formula, symmetry, case, theory, remark, work function φ [eV]
Pd-Cu compound Pd7Cu5, -, "(100) film, approximately 7 Å in thickness, {10-10}-oriented in the parent hexagonal frame, zinc in place of the outermost copper", MGGAC, -, 4.95
nickel rhodium aluminum oxide NiRh3Al5O, P-4m2, (001) surface, r2SCAN, -, 8.72
silver cobalt chloride AgCoCl3, -, "neutral missing Co atom in a sheet, 20-atom supercell", r2SCAN+rVV10, not the ground state; doubtful, 6.59
Au-Bi compound AuBi, -, "(10-10) film, ~12 Å thick, outermost Bi replaced by Pb", PBEsol, -, 3.85
Zr-Mn-Rh compound Zr2MnRh, -, "(110) film, ca. 11 Å thick", EV93, -, 3.48
La-Ir-Au compound La6Ir3Au2, C2/m, "(10-1) surface, La-terminated, with 2 La beneath", r2SCAN, -, 3.00
Ca-In compound Ca2In, Pnma, (210) surface, r2SCAN, -, 3.09
Mn-Fe-Al compound MnFeAl4, P4/mmm, "(001) surface, Al-terminated, with Fe beneath", r2SCAN, -, 3.34
molybdenum nickel silicide MoNiSi, Pnma, "(112) surface, without spin polarization", r2SCAN, -, 4.83
Hg-Pb compound Hg5Pb, Pmmn, (101) surface, r2SCAN+rVV10, -, 4.19
V-Tc-Os compound V2TcOs, Fm-3m, (311) surface, r2SCAN, -, 4.06
Ti2W2CN(100) surface, I-4m2, 6.3 Å thick film, r2SCAN, -, 4.00